Simulation summary

## monoclinic Cl8HgMn2Sn in P2/m
r2SCAN+U+rVV10 results
unit cell volume (12 atoms): 297.7 Å³

## La3Th5P8 in C2/m
DFT-r2SCAN results
unit-cell volume: 836.5 Å³
number of atoms in the cell: 32

## orthorhombic AgNb4 in Fmmm
MACE-MPA-0 (machine-learned potential) results
unit cell volume: 362.3 Å³
number of formula units Z: 4
volume per atom: 18.11 Å³

## GaSb4P2As3 in I-4m2
DFT-r2SCAN results
unit cell volume: 557.7 Å³
number of formula units Z: 2

## tetragonal Cl5Cs2Zn in P4/mmm
DFT-PBEsol results
conventional cell volume (8 atoms): 245.4 Å³

## monoclinic BC3U4 in C2/m
DFT-r2SCAN results
unit cell volume (16 atoms): 228.0 Å³
volume per atom: 14.25 Å³

## trigonal CN2V6 in P-31m
SevenNet-0 (machine-learned potential) results
cell volume: 96.41 Å³
number of atoms in the cell: 9

## rhombohedral C2HfSi in R3m
DFT-r2SCAN results
cell volume (hexagonal axes): 157.1 Å³
number of atoms in the cell: 12
volume per atom: 13.09 Å³